Within HSE06 hybrid DFT, Pb$_{5}$Sn$_{2}$Si [R3m] is found to have a unit-cell volume (hexagonal axes) of 888.1 Å³ and a number of formula units Z of 3.